rhombohedral tribarium phosphate (R-3m), Cl_O center, Wyckoff site 6c, atomic coordinates 0, 0, 0.33
functional: r²SCAN with HSE06 band edges
remark: further charges may be stable
zero-phonon line (ZPL) for hole capture at q = -1: 4.57 eV
reorganization energy for hole capture by the q = -1 defect: 1.86 eV
mean phonon energy ħω for hole capture at q = -1: 72 meV
lower bound to the Huang-Rhys S factor for hole capture at a centre in charge state -1: 26.0
classical energy barrier for hole capture by multiphonon emission at charge -1: 0.98 eV
emission peak energy for radiative hole capture in charge state -1: 2.71 eV

orthorhombic Mg2SiSe4 (Pnma), Si_Mg center, Wyckoff position 4a (0, 0, 0)
functional: r²SCAN with HSE06 band edges
zero-phonon line for electron capture in charge state +1: 1.76 eV
reorganisation energy λ for electron capture by a centre of charge +1: 0.48 eV
mean energy of the phonons coupled to electron capture by a center of charge +1: 26 meV
lower bound on the Huang–Rhys factor S for electron capture in charge state +1: 18.9
classical ΔEb for nonradiative electron capture at charge +1: 0.85 eV
vertical emission energy for radiative electron capture by the +1 state: 1.28 eV